Computed values

| Compound | Symmetry | Method | Unit cell volume [Å³] | Number of atoms in the cell |
|---|---|---|---|---|
| NiTe2 | Pa-3, no. 205 | DFT (PBEsol) | 250.4 | 12 |
| Mn2FeNi | P4/mmm | DFT (PBEsol) | 44.93 | 4 |